DFT results

When magnesium scandium selenide (MgSc₂Se₄) in P4̄2m is calculated with DFT (r2SCAN), the volume of the unit cell (Z = 1) is 205.4 Å³ and the volume per atom is 29.35 Å³. We ran BEEF-vdW on TiCrN₂ in P4/mmm and found that its unit cell volume (Z = 1) is 37.29 Å³ and its volume per atom is 9.323 Å³. When Cu₄Ag₄Ge in I4/mmm is calculated with SevenNet-0 (machine-learned potential), the conventional cell volume is 273.5 Å³, the number of atoms in the cell is 18 and the volume per atom is 15.20 Å³. We ran DFT (PBEsol) on TaRuN in P4/nmm and found that its volume of the conventional unit cell is 70.75 Å³ and its number of formula units Z is 2. We ran DFT (PBEsol) on Mg₃Sn₂Te₅ in C2/m and found that its cell volume (20 atoms) is 562.3 Å³. We ran DFT (PBEsol) on AgW₃ in Fm3̄m and found that its volume of the unit cell is 255.0 Å³ and its number of formula units Z is 4. We ran DFT (r2SCAN) on NbFeB in Pnma and found that its unit cell volume (12 atoms) is 135.1 Å³. We ran DFT (r2SCAN) on LaNi₅Sb₃ in Cmcm and found that its unit cell volume is 631.8 Å³ and its number of formula units Z is 4. When Tl6SiGeF14 in Cmmm is calculated with DFT (r2SCAN), the cell volume is 736.4 Å³ and the number of formula units Z is 2. We ran HISS on Sr₂IrRhN₂ in Pmmm and found that its unit-cell volume (Z = 1) is 110.0 Å³ and its volume per atom is 18.33 Å³. When Co₃NiMn₄ in Im3̄m is calculated with hybrid DFT (HSE06), the volume of the unit cell (Z = 2) is 206.6 Å³. We ran DFT (r2SCAN) on CaNi3Ge2 in P6/mmm and found that its unit cell volume is 89.16 Å³, its number of atoms in the cell is 6 and its volume per atom is 14.86 Å³. When Ti₂CoRuSi₂ in R3m is calculated with DFT (r2SCAN), the unit cell volume (hexagonal axes, 18 atoms) is 278.3 Å³. We ran DFT (PBEsol) on Ti₅Sb₃ in I4/mcm and found that its unit cell volume is 581.8 Å³ and its number of atoms in the cell is 32. When GeSi₂C₂Sn in I4̄m2 is calculated with DFT (r2SCAN), the unit cell volume is 185.2 Å³ and the number of formula units Z is 2. When K₂CaSnCl₆ in Fm3̄m is calculated with r2SCAN+rVV10, the volume of the conventional unit cell (40 atoms) is 1276 Å³ and the volume per atom is 31.89 Å³. We ran DFT (r2SCAN) on La8CoPt2 in C2/m and found that its cell volume (22 atoms) is 705.5 Å³. We ran DFT (r2SCAN) on VMo₄Si₃ in I4/mcm and found that its unit cell volume (Z = 4) is 444.5 Å³ and its volume per atom is 13.89 Å³. We ran r2SCAN+D3(BJ) on Re₂MoS₃Se₂Te in Cm and found that its unit cell volume (Z = 2) is 364.5 Å³. When SrPtP₂ in P2/m is calculated with PET-OMAD-S (machine-learned potential), the conventional cell volume is 85.61 Å³, the number of formula units Z is 1 and the volume per atom is 21.40 Å³. When CaZnAsBr in R3m is calculated with MACE-MPA-0 (machine-learned potential) (remark: doubtful: it relaxed to a cell whose proportions differ from the given one's by over 8%), the unit cell volume (hexagonal axes, 12 atoms) is 413.1 Å³. We ran r2SCAN+rVV10 on La₂Th in P3̄m1 and found that its volume of the conventional unit cell (Z = 1) is 102.7 Å³. When In₄AuSb₅ in R3̄m is calculated with DFT (PBEsol), the unit cell volume (hexagonal axes) is 796.3 Å³, the number of atoms in the cell is 30 and the volume per atom is 26.54 Å³. We ran LDA+SOC on Ta₃Mo₅ in P4/mmm and found that its unit cell volume (8 atoms) is 126.0 Å³. When LiPdGa in Pnma is calculated with DFT (r2SCAN), the cell volume V (Z = 4) is 168.2 Å³. When cesium nickel chloride (CsNiCl₃) in P6₃/mmc is calculated with MACE-MPA-0+D3(BJ) (machine-learned potential), the cell volume (Z = 2) is 267.6 Å³ and the volume per atom is 26.76 Å³. We ran r2SCAN+rVV10 on anti-K2NiF4-type Ba₄Sb₂O and found that its volume of the unit cell is 502.0 Å³ and its number of formula units Z is 2. We ran DFT (r2SCAN) on silver ditungstate (Ag₂W₂O₇) in P1̄ and found that its volume of the unit cell (22 atoms) is 300.5 Å³. When ordered Si₀.₅Ge₀.₅ in I4̄m2 is calculated with DFT (PBEsol), the volume of the conventional unit cell is 66.35 Å³ and the number of atoms in the cell is 4. When Sc4Zr3O12 in P1 is calculated with DFT (r2SCAN), the unit cell volume is 446.1 Å³ and the number of atoms in the cell is 38. We ran SCAN+rVV10 on InB₄PSb₄ in I4̄ and found that its cell volume is 377.6 Å³, its number of atoms in the cell is 20 and its volume per atom is 18.88 Å³. When CsBa₂LuPa₂O₉ in P3̄m1 is calculated with DFT (r2SCAN), the unit cell volume is 254.1 Å³ and the number of formula units Z is 1.